Computed values

crystal  symmetry  case  method  remark  result
aluminum boron silicon oxide glass (B/(Al+B+Si) = 0.36, Si/(Al+B+Si) = 0.05)  -  -  r2SCAN+rVV10  a learned potential made the glass  density 2.727 g/cm³; Young's modulus 113.418 GPa; mean coordination of the cations 4.104; mean bond length 1.691 Å; formation energy -2.939 eV/atom
TaTi2Zn3  P4/mmm  -  DFT-r2SCAN  -  calculated band gap 0.00 eV
EuPtSi  P213  -  DFT-r2SCAN  metallic, and in good metals electrons carry most of the heat  bulk over shear modulus 3.36; longitudinal sound speed 3.71 km/s; transverse sound speed 1.71 km/s; mean sound speed 1.93 km/s; Debye temperature 205 K; minimum lattice thermal conductivity 0.51 W/(m K)
C2H5AsO2  P1  at 4 GPa  HSE06+D3(BJ)  -  volume 9.0 Å³/atom
lanthanum titanium zirconium oxide glass (Ti/(La+Ti+Zr) = 0.33, Zr/(La+Ti+Zr) = 0.29)  -  -  r2SCAN+rVV10  a learned potential made the glass; this method failed its lab check; its conductivities tend to be low  Allen-Feldman thermal conductivity (100 K) 0.416 W/(m K); Allen-Feldman thermal conductivity (150 K) 0.579 W/(m K); Allen-Feldman thermal conductivity (200 K) 0.698 W/(m K); Allen-Feldman thermal conductivity (250 K) 0.782 W/(m K); Allen-Feldman thermal conductivity (400 K) 0.915 W/(m K); Allen-Feldman thermal conductivity (500 K) 0.955 W/(m K)
AsPtS4  C2/m  -  r2SCAN+rVV10  -  volume 19.9 Å³/atom
B6Ba7O18Rh  R-3  -  DFT-r2SCAN  -  hole mass (in the ab plane) 43 m_e; hole mass (along c) 20 m_e
LaP2Ti  R-3m  -  DFT-PBEsol  -  volume 19.9 Å³/atom